Calculated properties

r2SCAN gives Mn2NiPt9 in P4/mmm, tetragonal an E above hull of 10 meV atom⁻¹, a cohesive energy Ec of 5.55 eV atom⁻¹, a density of states at the Fermi level of 0.90 per eV per atom, a γ_band of 25.4 mJ/(mol K²), a density of 18.04 g/cc and a ΔEf with SOC of -0.350 eV atom⁻¹.

r2SCAN gives C5Ca4Ni2Rh in C2/m, monoclinic an E above hull of 20 meV atom⁻¹, a cohesive energy Ec of 5.38 eV atom⁻¹, a density of states at the Fermi level of 0.21 per eV per atom, a γ_band of 5.9 mJ/(mol K²) and a density of 3.81 g/cc.

r2SCAN gives La3Mn2N3Si2 in I4/mmm, tetragonal an E above hull of 18 meV atom⁻¹, a cohesive energy Ec of 5.33 eV atom⁻¹, a density of states at the Fermi level of 0.18 per eV per atom, a γ_band of 4.1 mJ/(mol K²) and a density of 6.22 g/cc.

r2SCAN gives MgYZn3 in Cmcm, orthorhombic an E above hull of 44 meV atom⁻¹, a cohesive energy Ec of 2.35 eV atom⁻¹, a density of states at the Fermi level of 0.46 per eV per atom, a γ_band of 5.45 mJ/(mol K²) and a density of 5.32 g/cc.

r2SCAN predicts that rock salt holmium monoselenide (HoSe) has an E above hull of 7 meV atom⁻¹, a density of states at the Fermi level of 0.46 per eV per atom, a γ_band of 2.20 mJ/(mol K²) and a density of 8.74 g/cc.

r2SCAN predicts that Au4BiSn3 in Cmmm, orthorhombic has an E above hull of 44 meV atom⁻¹, a cohesive energy Ec of 3.28 eV atom⁻¹, a density of states at the Fermi level of 0.44 per eV per atom, a γ_band of 8.32 mJ/(mol K²), a density of 11.88 g/cc and a ΔEf with SOC of -0.040 eV atom⁻¹.

r2SCAN predicts that V6Mn5Fe in Immm has an E above hull of 3 meV atom⁻¹, a cohesive energy Ec of 4.27 eV atom⁻¹, a density of states at the Fermi level of 0.61 per eV per atom, a γ_band of 17.4 mJ/(mol K²) and a density of 6.63 g/cc.

r2SCAN predicts that Ag3Pd4Sb in I4/mmm, tetragonal has an E above hull of 35 meV atom⁻¹, a cohesive energy Ec of 3.66 eV atom⁻¹, a density of states at the Fermi level of 0.31 per eV per atom, a γ_band of 5.84 mJ/(mol K²), a density of 10.97 g/cc and a ΔEf with SOC of -0.212 eV atom⁻¹.

r2SCAN predicts that N3SZr4 in P63/mmc, hexagonal has an E above hull of 63 meV atom⁻¹, a cohesive energy Ec of 6.88 eV atom⁻¹, a density of states at the Fermi level of 0.31 per eV per atom, a γ_band of 5.92 mJ/(mol K²) and a density of 6.79 g/cc.

r2SCAN predicts that AlCuGaSr in R3m, rhombohedral has an E above hull of 92 meV atom⁻¹, a cohesive energy Ec of 3.37 eV atom⁻¹, a density of states at the Fermi level of 0.38 per eV per atom, a γ_band of 3.60 mJ/(mol K²) and a density of 4.63 g/cc.

r2SCAN gives NiPd5Se8 in F-43m, cubic an E above hull of 44 meV atom⁻¹, a cohesive energy Ec of 3.56 eV atom⁻¹, a density of states at the Fermi level of 0.53 per eV per atom, a γ_band of 17.5 mJ/(mol K²) and a density of 7.14 g/cc.

r2SCAN gives Si2Sn2Zr5 in Cmce, orthorhombic an E above hull of 64 meV atom⁻¹, a cohesive energy Ec of 5.69 eV atom⁻¹, a density of states at the Fermi level of 0.59 per eV per atom, a γ_band of 12.51 mJ/(mol K²), a density of 6.60 g/cc and a ΔEf with SOC of -0.771 eV atom⁻¹.

r2SCAN gives AsCMn3 in Cmcm, orthorhombic an E above hull of 61 meV atom⁻¹, a cohesive energy Ec of 4.22 eV atom⁻¹, a density of states at the Fermi level of 0.36 per eV per atom, a γ_band of 4.25 mJ/(mol K²) and a density of 6.77 g/cc.

r2SCAN gives Al3Ga2Hf in P-4m2, tetragonal an E above hull of 76 meV atom⁻¹, a cohesive energy Ec of 4.03 eV atom⁻¹, a density of states at the Fermi level of 0.30 per eV per atom, a γ_band of 4.26 mJ/(mol K²), a density of 6.20 g/cc and a ΔEf with SOC of -0.224 eV atom⁻¹.

r2SCAN gives Mg6Zn5 in C2/m, monoclinic an E above hull of 65 meV atom⁻¹, a cohesive energy Ec of 1.65 eV atom⁻¹, a density of states at the Fermi level of 0.31 per eV per atom, a γ_band of 7.9 mJ/(mol K²) and a density of 3.86 g/cc.

r2SCAN+rVV10 gives AuSnTe3 in P-1 an E above hull of 74 meV atom⁻¹, a cohesive energy Ec of 3.04 eV atom⁻¹, a density of states at the Fermi level of 0.19 per eV per atom, a γ_band of 2.25 mJ/(mol K²), a density of 7.17 g/cc and a ΔEf with SOC of -0.078 eV atom⁻¹.

r2SCAN gives Au4FePd5 in P4/mmm, tetragonal an E above hull of 11 meV atom⁻¹, a cohesive energy Ec of 4.01 eV atom⁻¹, a density of states at the Fermi level of 0.50 per eV per atom, a γ_band of 11.7 mJ/(mol K²), a density of 14.51 g/cc and a ΔEf with SOC of -0.128 eV atom⁻¹.

r2SCAN gives Co3Ge2 in R-3m, rhombohedral an E above hull of 59 meV atom⁻¹, a cohesive energy Ec of 4.41 eV atom⁻¹, a density of states at the Fermi level of 0.38 per eV per atom, a γ_band of 4.50 mJ/(mol K²) and a density of 8.24 g/cc.

r2SCAN+U predicts that CoFe7O24Sr8 in Pm-3m, cubic has an E above hull of 11 meV atom⁻¹, a density of states at the Fermi level of 0.12 per eV per atom, a γ_band of 10.8 mJ/(mol K²) and a density of 5.60 g/cc.

r2SCAN gives CaMg14Zr in P4/mmm, tetragonal an E above hull of 45 meV atom⁻¹, a cohesive energy Ec of 1.97 eV atom⁻¹, a density of states at the Fermi level of 0.49 per eV per atom, a γ_band of 18.6 mJ/(mol K²) and a density of 2.10 g/cc.

r2SCAN predicts that B2GaRh5 in Immm, orthorhombic has an E above hull of 23 meV atom⁻¹, a cohesive energy Ec of 5.70 eV atom⁻¹, a density of states at the Fermi level of 0.64 per eV per atom, a γ_band of 12.16 mJ/(mol K²) and a density of 10.32 g/cc.

r2SCAN gives NOZr4 in C2/c, monoclinic an E above hull of 127 meV atom⁻¹, a cohesive energy Ec of 6.62 eV atom⁻¹, a density of states at the Fermi level of 0.64 per eV per atom, a γ_band of 9.00 mJ/(mol K²) and a density of 6.78 g/cc.

r2SCAN gives Al2CuRu in Cmme, orthorhombic an E above hull of 54 meV atom⁻¹, a cohesive energy Ec of 4.88 eV atom⁻¹, a density of states at the Fermi level of 0.50 per eV per atom, a γ_band of 4.72 mJ/(mol K²) and a density of 6.88 g/cc.

r2SCAN predicts that La2Pd3PtAl4 in P-4m2 has an E above hull of 25 meV atom⁻¹, a cohesive energy Ec of 4.98 eV atom⁻¹, a density of states at the Fermi level of 0.73 per eV per atom, a γ_band of 17.2 mJ/(mol K²), a density of 7.60 g/cc and a ΔEf with SOC of -0.952 eV atom⁻¹.